At the HSE06 level, monoclinic RuAsS [P2₁, #4] shows an average distance between As and its 4 nearest neighbours of 2.408 Å.
According to HSE06, Ba3As2P4N8O6 [P-1] has an average distance between As and its 4 nearest neighbours of 1.755 Å.